DFT results

Cl2 F4 Pt1 Rb2 (space group I4/mmm) | BSE on r2SCAN | linear dichroism of the Cl K edge: 0.60 Mb | depth of the Cl K edge's first peak under the conduction band by the Bethe-Salpeter equation: 3.1 eV